Q: What does AMSET without the carriers' screening of phonons (r2SCAN's bands fitted to HSE06's, with spin-orbit coupling) give for ordered Mg0.5Cd0.5Se in P-4m2?
A: The POP share of the total electron scattering rate at 900 K (pure crystal) is 96 %, the thermoelectric power factor (PF) anisotropy ratio, best/worst axis, with electron doping optimised for the best axis (AMSET, T = 900 K) is 1.1, the (S²σ)_max along the best-performing axis (n-type, T = 900 K, AMSET) is 4.0 μW/(cm K²), the electron conductivity σ_n at 900 K (10¹⁹ electrons/cm³, AMSET) is 66 S/cm and the μ_n from AMSET at 900 K and 10¹⁹ electrons/cm³ is 41 cm2/V·s.

Task: estimate the r2SCAN+U result for ordered Cs0.5Rb0.5TlFeCrVO9P in P2_1/m.
Answer: max. atomic moment 3.95 μB, saturation magnetization 0.00 T and lowest energy among non-FM spin configurations, referenced to FM -35 meV per magnetic atom